Calculations on monoclinic NaTlPu2Cl8 (No. 10) with r2SCAN+U yield a nearest neighbours (Pu–Cl) of 2.67 Å, a nearest neighbours (Na–Cl) of 2.78 Å and a nearest neighbours (Tl–Cl) of 3.09 Å.
With r2SCAN, we obtain for orthorhombic Ni14CuSi (No. 38) a nearest neighbours (Ni–Ni) of 2.44 Å, a nearest neighbours (Ni–Si) of 2.44 Å and a nearest neighbours (Ni–Cu) of 2.45 Å.
With r2SCAN, we obtain for cubic perovskite RbPbF3 a nearest neighbours (Pb–F) of 2.40 Å and a nearest neighbours (Rb–F) of 3.39 Å.
With r2SCAN+rVV10, we obtain for monoclinic La6IrP2Se3 (No. 12) a nearest neighbours (La–Ir) of 2.86 Å, a nearest neighbours (La–P) of 2.95 Å and a nearest neighbours (La–Se) of 3.09 Å.
Calculations on Pb3Br5Cl (C2/m) with r2SCAN+rVV10 yield a nearest neighbours (Pb–Cl) of 2.86 Å and a nearest neighbours (Pb–Br) of 2.98 Å.
With r2SCAN+rVV10, we obtain for Re2Te3S (P-1) a nearest neighbours (Re–S) of 2.34 Å and a nearest neighbours (Re–Te) of 2.59 Å.
With r2SCAN, we obtain for cubic Hg3OCl4 (No. 198) a nearest neighbours (Hg–O) of 2.06 Å and a nearest neighbours (Hg–Cl) of 2.32 Å.
Calculations on rhombohedral InCrF6 (No. 148) with r2SCAN+U yield a nearest neighbours (Cr–F) of 1.91 Å and a nearest neighbours (In–F) of 2.08 Å.
With r2SCAN, we obtain for orthorhombic CaZn2TcN4 (No. 31) a nearest neighbours (Tc–N) of 1.84 Å, a nearest neighbours (Zn–N) of 2.02 Å and a nearest neighbours (Ca–N) of 2.33 Å.
Calculations on Ca2Y3Si3O13 (P63/m) with r2SCAN yield a nearest neighbours (Si–O) of 1.61 Å, a nearest neighbours (Y–O) of 2.25 Å and a nearest neighbours (Ca–O) of 2.38 Å.
Calculations on tetragonal LiEuCu2F8 (No. 97) with r2SCAN yield a nearest neighbours (Cu–F) of 1.89 Å, a nearest neighbours (Li–F) of 2.30 Å and a nearest neighbours (Eu–F) of 2.32 Å.
With r2SCAN, we obtain for monoclinic AgHg(SO4)2 (No. 12) a nearest neighbours (S–O) of 1.44 Å, a nearest neighbours (Ag–O) of 2.22 Å and a nearest neighbours (Hg–O) of 2.33 Å.